First-principles data

1:2 ordered perovskite barium magnesium niobium oxide / r²SCAN / lattice thermal conductivity along a at 300 K by the Boltzmann equation in r2SCAN: 5.27 W/(m K) / lattice thermal conductivity along b at 300 K by the Boltzmann equation in r2SCAN: 5.27 W/(m K) / lattice thermal conductivity along c at 300 K by the Boltzmann equation in r2SCAN: 4.84 W/(m K) / free path beyond which half of the heat is carried at 300 K by the Boltzmann equation in r2SCAN: 33.7 nm / mean lattice thermal conductivity with one isotope of each element at 300 K by the Boltzmann equation in r2SCAN: 5.15 W/(m K) / share of the heat-carrying phonons' scattering that is by four-phonon collisions at 300 K by the Boltzmann equation in r2SCAN: 6.2 %
BaAu2GeSe4 in I222 / r2SCAN+rVV10 / lattice thermal conductivity along a at 300 K by the Boltzmann equation in r2SCAN: 1.45 W/(m K) / lattice thermal conductivity along b at 300 K by the Boltzmann equation in r2SCAN: 0.47 W/(m K) / lattice thermal conductivity along c at 300 K by the Boltzmann equation in r2SCAN: 1.02 W/(m K) / free path beyond which half of the heat is carried at 300 K by the Boltzmann equation in r2SCAN: 9.8 nm / mean lattice thermal conductivity with one isotope of each element at 300 K by the Boltzmann equation in r2SCAN: 0.99 W/(m K) / share of the heat-carrying phonons' scattering that is by four-phonon collisions at 300 K by the Boltzmann equation in r2SCAN: 14.7 %
CdGa<sub>4</sub>As<sub>4</sub>S in R3m / r²SCAN / lattice thermal conductivity along a at 300 K by the Boltzmann equation in r2SCAN: 19.36 W/(m K) / lattice thermal conductivity along b at 300 K by the Boltzmann equation in r2SCAN: 19.36 W/(m K) / lattice thermal conductivity along c at 300 K by the Boltzmann equation in r2SCAN: 9.46 W/(m K) / free path beyond which half of the heat is carried at 300 K by the Boltzmann equation in r2SCAN: 93.5 nm / mean lattice thermal conductivity with one isotope of each element at 300 K by the Boltzmann equation in r2SCAN: 16.43 W/(m K) / share of the heat-carrying phonons' scattering that is by four-phonon collisions at 300 K by the Boltzmann equation in r2SCAN: 12.6 %
27R-carborundum / r²SCAN / lattice thermal conductivity along a at 300 K by the Boltzmann equation in r2SCAN: 398.86 W/(m K) / lattice thermal conductivity along b at 300 K by the Boltzmann equation in r2SCAN: 398.86 W/(m K) / lattice thermal conductivity along c at 300 K by the Boltzmann equation in r2SCAN: 302.85 W/(m K) / free path beyond which half of the heat is carried at 300 K by the Boltzmann equation in r2SCAN: 658.3 nm / mean lattice thermal conductivity with one isotope of each element at 300 K by the Boltzmann equation in r2SCAN: 413.94 W/(m K) / share of the heat-carrying phonons' scattering that is by four-phonon collisions at 300 K by the Boltzmann equation in r2SCAN: 1.2 % [measured: SiC (6H, P63mc): thermal conductivity = 273 W/(m K) (single crystal, along c, 300 K, semi-insulating); SiC (α, P63mc): thermal conductivity = 490 W/(m K) (in the basal plane)]